Q: What does r2SCAN meta-GGA give for HfPd5Si [P4/mmm]?
A: The 11 component of the elastic stiffness tensor in Voigt notation is 258 GPa, the 12 component of the elastic stiffness tensor in Voigt notation is 167 GPa, the 13 component of the elastic stiffness tensor in Voigt notation is 139 GPa, the 33 component of the elastic stiffness tensor in Voigt notation is 290 GPa, the 44 component of the elastic stiffness tensor in Voigt notation is 72.0 GPa and the 66 component of the elastic stiffness tensor in Voigt notation is 98.3 GPa.

Q: What does r2SCAN meta-GGA give for La$_3$Ni$_2$Pd$_2$Ge$_4$ [Immm]?
A: The minimum Ni–Ge interatomic distance is 2.37 Å, the minimum Pd–Ge interatomic distance is 2.50 Å, the minimum La–Ni interatomic distance is 3.19 Å and the minimum La–Ge interatomic distance is 3.25 Å.